Simulation summary

Au3Mn2 in I4/mmm / rev-vdW-DF2 (remark: not the ground state) / net magnetic moment: 7.96 μB per formula unit
Dy10Se11S3 in P2/m / r²SCAN+rVV10 (remark: 4f moments left out) / net magnetic moment: 0.00 μB per formula unit